Computed values

Within DFT (r2SCAN), K<sub>2</sub>Li<sub>2</sub>P<sub>2</sub>O<sub>7</sub> [C2/c] is found to have a hole mass (at 6° from a) of 4.3 m_e, a hole mass (along b) of 5.1 m_e and a hole mass (at 6° from the normal to the ab plane) of 16 m_e. Within DFT (r2SCAN), Pd<sub>2</sub>InAl [P4/mmm] is found to have a shear modulus of 47.2 GPa, a Young's modulus of 128 GPa, a Poisson ratio of 0.35, a density of 9.30 g/cm³, a hydrostatic bulk modulus of 146 GPa and a universal anisotropy index of 0.43. Cu(111) deposited on InAs(110), lattice match 2 was studied in r2SCAN+rVV10 (remark: this method failed a lab check: work of separation), where its work of separation equals 1.53 J/m². CdZnTe2 [Cm] was studied in r2SCAN+rVV10, where its isochoric specific heat at 298 K equals 0.223 J/(g K). TbAg2O4 [C2/c] was studied in DFT (r2SCAN), where its formation energy equals -1.52 eV per atom. Na<sub>2</sub>In<sub>2</sub>GeS<sub>6</sub> [Cc] was studied in r2SCAN+rVV10, where its electrons per atom (filled shells, S 3p) equals 4.7 and its band centre from the valence band top (filled shells, S 3p) equals -1.61 eV. Sb-121 Moessbauer spectrometry of Y<sub>2</sub>RhSbO<sub>7</sub> [Imma] was studied in DFT (r2SCAN), where its isomer shift against InSb (Sb) equals 7.44 mm/s, its quadrupole coupling (Sb) equals -5.18 mm/s, its field gradient Vzz (Sb) equals 11.8 ×10²¹ V/m² and its field gradient's asymmetry (Sb) equals 0.38. Within rVV10, CF5NS2 [P-1] (at 4 GPa) is found to have a lowest optical phonon at the zone centre (negative if imaginary) of 60.40 cm⁻¹.